silicon monophosphide (SiP) (R3m) / rev-vdW-DF2 / cell volume V (hexagonal axes): 244.0 Å³ / number of atoms in the cell: 12
Ga3BiTe2 (I4/mmm) / MACE-MPA-0 (machine-learned potential) / cell volume V: 317.4 Å³ / number of atoms in the cell: 12
FeCs<sub>7</sub>O<sub>2</sub> (P3) / r²SCAN / cell volume V (20 atoms): 1661 Å³ / volume per atom: 83.07 Å³
MgHg2SSe2 (Cm) / MACE-MPA-0 (machine-learned potential) / cell volume V (Z = 2): 340.4 Å³
Nb<sub>3</sub>ZrO<sub>6</sub> (R-3) / r²SCAN / cell volume V (hexagonal axes): 843.6 Å³ / number of formula units Z: 6
PdCaP<sub>2</sub>O<sub>6</sub> (R3) / GGA-PBEsol / cell volume V (hexagonal axes, 30 atoms): 452.5 Å³
Cs3SbF6 (R3) / GGA-PBEsol / cell volume V (hexagonal axes): 701.3 Å³ / number of atoms in the cell: 30
Sn<sub>2</sub>W<sub>3</sub> (P-3m1) / r²SCAN / cell volume V: 1847 Å³ / number of atoms in the cell: 80 / volume per atom: 23.09 Å³
Bi<sub>3</sub>CuGd<sub>5</sub> (P6<sub>3</sub>/mcm) / r2SCAN+rVV10 / cell volume V (18 atoms): 488.9 Å³ / volume per atom: 27.16 Å³
WMnF<sub>6</sub> (R-3) / r²SCAN / cell volume V (hexagonal axes, Z = 3): 339.6 Å³
Sn<sub>3</sub>InLiK<sub>2</sub>Cs<sub>2</sub> (Cc) / r²SCAN / cell volume V: 1461 Å³ / number of atoms in the cell: 36
AgTbTe<sub>2</sub> (P2<sub>1</sub>2<sub>1</sub>2<sub>1</sub>) / r²SCAN / cell volume V: 481.6 Å³ / number of formula units Z: 4